Within PET-OMat-S (machine-learned potential), B2 NiTi (#221) is found to have a conventional cell volume of 27.12 Å³ and a number of formula units Z of 1. Be₂PN₃ (#44) was studied in r2SCAN, where its volume of the unit cell (Z = 2) equals 93.12 Å³ and its volume per atom equals 7.760 Å³. Within PBE+D3(BJ), NbSnS₄ (#10) is found to have a unit-cell volume (6 atoms) of 125.9 Å³. Ba₃CaPt (#160) was studied in r2SCAN, where its cell volume V (hexagonal axes) equals 750.6 Å³, its number of atoms in the cell equals 15 and its volume per atom equals 50.04 Å³. Mg₂AuZn₃ (#166) was studied in PBEsol, where its unit cell volume (hexagonal axes, Z = 3) equals 294.6 Å³. CsRbSnBrCl5 (Imm2) was studied in SevenNet-0 (machine-learned potential), where its conventional cell volume equals 617.1 Å³, its number of atoms in the cell equals 18 and its volume per atom equals 34.28 Å³. Within LDA, Ir₉Pt₁₂Cu₂Zn₄ (#162) is found to have a volume of the conventional unit cell of 375.3 Å³ and a number of formula units Z of 1. Within r2SCAN, CaBNO₅ (#152) is found to have a conventional cell volume (24 atoms) of 235.4 Å³.